{"formula": "In3Al2N2P3", "sg": "Imm2", "xc": "PBEsol", "shear modulus (Hill average) [GPa]": 43.22, "Young's modulus (Hill average) [GPa]": 113.0, "Poisson's ratio (Hill average)": 0.307, "Vickers hardness (empirical estimate) [GPa]": 6.526, "longitudinal speed of sound in a polycrystal [km/s]": 5.824}
{"formula": "CaRh2GaGe", "sg": "I4mm", "xc": "MACE-MPA-0 (machine-learned potential)", "shear modulus (Hill average) [GPa]": 39.11, "Young's modulus (Hill average) [GPa]": 100.7, "elastic constant C11 [GPa]": 128.5, "elastic constant C12 [GPa]": 56.46, "elastic constant C13 [GPa]": 56.85, "elastic constant C33 [GPa]": 114.3}
{"formula": "FeMn₇", "sg": "#225", "xc": "MACE-MPA-0 (machine-learned potential)", "shear modulus (Hill average) [GPa]": 61.53, "Young's modulus (Hill average) [GPa]": 159.4, "elastic constant C11 [GPa]": 164.6, "elastic constant C12 [GPa]": 112.2, "elastic constant C44 [GPa]": 107.7, "Poisson's ratio (Hill average)": 0.295}
{"formula": "Al₆RhIrTa₄", "sg": "#164", "xc": "PET-OMAD-S (machine-learned potential)", "shear modulus (Hill average) [GPa]": 98.37, "Young's modulus (Hill average) [GPa]": 248.6, "elastic constant C11 [GPa]": 292.7, "elastic constant C12 [GPa]": 93.22, "elastic constant C13 [GPa]": 123.2, "elastic constant C33 [GPa]": 316.2}